compound & symmetry & case & functional & remark & result \\
\hline
BaLa₂ZnO₅ & I4/mcm & N substitutional on O, crystallographic site 16l, atomic coordinates 0.15, 0.65, 0.37 & r2SCAN with HSE06 band edges & further charges may be stable & number of unpaired electrons (q = +3) 2; number of unpaired electrons (q = +2) 1; number of unpaired electrons (q = 0) 1; number of unpaired electrons (q = -1) 0.00 \\
La2ZnPtO6 & P21/c & Eu on La's site & r2SCAN with HSE06 band edges & - & number of unpaired electrons (q = 0) 6; number of unpaired electrons (q = -1) 7 \\
LaPS₄ & I4₁/acd & Eu substitutional on La, at (0, 0.25, 0.12) on the 8b Wyckoff position & r2SCAN+rVV10 with HSE06 band edges & - & number of unpaired electrons (q = 0) 6; number of unpaired electrons (q = -1) 7 \\
HfSe3 & P21/m & N on Se's site, site 2e at 0.61 0.25 0.83 & r2SCAN+rVV10 with HSE06 band edges & - & number of unpaired electrons (q = 0) 1; number of unpaired electrons (q = -1) 0.00 \\
rock-salt MgS & Fm-3m & V on Mg's site & r2SCAN with HSE06 band edges & - & number of unpaired electrons (q = +2) 1; number of unpaired electrons (q = +1) 2; number of unpaired electrons (q = 0) 3 \\
high-barium disilicate & - & Ba vacancy defect, 8f site at (0.16, 0.45, 0.44) & r2SCAN with HSE06 band edges & further charges may be stable & number of unpaired electrons (q = -1) 1; number of unpaired electrons (q = -2) 0.00 \\
V₂O₅ (vanadium pentoxide) & C2/m & Ti substitutional on vanadium & r2SCAN+rVV10 with HSE06 band edges & - & number of unpaired electrons (q = +2) 1; number of unpaired electrons (q = +1) 0.00; number of unpaired electrons (q = -1) 0.00 \\
PbAs₂O₆ & P-31m & As interstitial & r2SCAN with HSE06 band edges & - & number of unpaired electrons (q = +3) 0.00; number of unpaired electrons (q = +1) 0.00; number of unpaired electrons (q = 0) 1; number of unpaired electrons (q = -1) 0.00 \\
m-hafnium oxide & - & interstitial N & r2SCAN with HSE06 band edges & further charges may be stable & number of unpaired electrons (q = +3) 0.00; number of unpaired electrons (q = +2) 1; number of unpaired electrons (q = +1) 0.00; number of unpaired electrons (q = 0) 1; number of unpaired electrons (q = -1) 0.00; number of unpaired electrons (q = -3) 0.00 \\
Rb₂Li₂SiO₄ & P-1 & Mg substitutional on Li, atomic position 2i: 0.43, 0.19, 0.44 & r2SCAN with HSE06 band edges & further charges may be stable & number of unpaired electrons (q = +1) 0.00; number of unpaired electrons (q = 0) 1 \\
Ag₂GeTeS₂ & Imm2 & S antisite on the Ge site & r2SCAN+rVV10 with HSE06 band edges & - & number of unpaired electrons (q = +1) 1; number of unpaired electrons (q = 0) 0.00; number of unpaired electrons (q = -1) 1 \\
Ba₂OSe & Pmn2₁ & O interstitial & r2SCAN+rVV10 with HSE06 band edges & further charges may be stable & number of unpaired electrons (q = 0) 0.00; number of unpaired electrons (q = -1) 1; number of unpaired electrons (q = -2) 0.00 \\